{"compound": "orthorhombic Ba2SiO4", "space_group": "Pnma", "method": "HSE06", "calculated band gap Eg [eV]": 6.4}
{"compound": "NiMnP", "space_group": "#129", "method": "HSE06", "calculated band gap Eg [eV]": 0.0}
{"compound": "LiSrAl3N4", "space_group": "P-1", "system": "on the r2SCAN structure", "method": "r2SCANh", "calculated band gap Eg [eV]": 4.1, "experiment": "band gap 4.7 eV"}
{"compound": "Ruddlesden-Popper Ru₂Ca₃O₇", "method": "r2SCAN", "calculated band gap Eg [eV]": 0.0}